rhombohedral KMg2Cd2As3 in R-3m was studied in r²SCAN+rVV10, where its unit cell volume (hexagonal axes) equals 605.0 Å³ and its number of formula units Z equals 3.
BaSr11Al4O16F4 in P422 was studied in r²SCAN+rVV10, where its volume of the unit cell (36 atoms) equals 509.0 Å³.
Within vdW-DF-C09, SnS2 in Pnnm (remark: doubtful: it relaxed to a cell whose proportions differ from the given one's by over 8%) is found to have a cell volume V of 147.5 Å³ and a number of atoms in the cell of 6.
austenitic Ni2MnGa was studied in HSE, where its unit cell volume equals 201.6 Å³ and its number of atoms in the cell equals 16.
Within r²SCAN+rVV10, trigonal Pb2GeTeSe2 in P3m1 is found to have a conventional cell volume of 170.4 Å³, a number of formula units Z of 1 and a volume per atom of 28.40 Å³.
monoclinic AgSn in P21/m was studied in DFT-LDA, where its unit cell volume (Z = 2) equals 83.44 Å³.
Within r²SCAN+rVV10, trigonal LaHfSbO6 in P312 is found to have a unit cell volume of 128.6 Å³ and a number of formula units Z of 1.
K8SrCdW4ReO20(AsO4) in P1 was studied in HSE, where its cell volume V equals 779.6 Å³, its number of formula units Z equals 1 and its volume per atom equals 19.49 Å³.
AgAlTe2 in I-42d was studied in HSEsol, where its cell volume equals 477.0 Å³ and its number of formula units Z equals 4.
Within r²SCAN, NdNiRuGe2 in P4/nmm is found to have a conventional cell volume (10 atoms) of 172.6 Å³.
Within r²SCAN+rVV10, stannite CuZn2InS4 in I-42m is found to have a unit-cell volume of 321.9 Å³ and a number of atoms in the cell of 16.
Within HSE, monoclinic Ag7In3 in C2/m is found to have a unit-cell volume of 379.9 Å³ and a number of formula units Z of 2.
RhCoCuAl3 in Amm2 was studied in GGA-PBEsol, where its unit cell volume equals 149.7 Å³ and its number of atoms in the cell equals 12.
monoclinic RbZnVO4 in P21/c was studied in r²SCAN, where its unit-cell volume equals 473.5 Å³ and its number of formula units Z equals 4.
monoclinic Hf2SnS2Se4 in Cm was studied in MACE-MPA-0+D3(BJ) (machine-learned potential), where its conventional cell volume equals 426.4 Å³ and its number of formula units Z equals 2.
Within DFT-LDA, tetragonal CaPdRhGe2 in I-4m2 is found to have a unit-cell volume of 172.8 Å³ and a number of atoms in the cell of 10.
Within MS1, tetragonal SnGeS4 in I-4 is found to have a cell volume of 329.4 Å³, a number of atoms in the cell of 12 and a volume per atom of 27.45 Å³.
cubic Ag4SnBi in F-43m was studied in r²SCAN, where its unit-cell volume (24 atoms) equals 508.6 Å³.
tetragonal Ba2Pt4BiSb3 in P-4m2 was studied in r²SCAN+rVV10, where its volume of the conventional unit cell (10 atoms) equals 244.3 Å³.
C54 titanium digermanide was studied in GGA-PBEsol, where its conventional cell volume (Z = 8) equals 371.7 Å³.
rhombohedral MgCdInGa3O8 in R3m was studied in PBE+D3, where its conventional cell volume (hexagonal axes) equals 498.7 Å³ and its number of atoms in the cell equals 42.
Within MACE-MPA-0 (machine-learned potential), monoclinic AgSb3O6 in P2/m is found to have a volume of the conventional unit cell (10 atoms) of 158.0 Å³ and a volume per atom of 15.80 Å³.
tetragonal K4ZnMnV4O14 in P-4 was studied in r²SCAN+U, where its unit cell volume equals 403.4 Å³ and its number of formula units Z equals 1.
tetragonal Ta2MoSi2 in P4/mbm was studied in GGA-PBEsol, where its conventional cell volume (10 atoms) equals 150.2 Å³.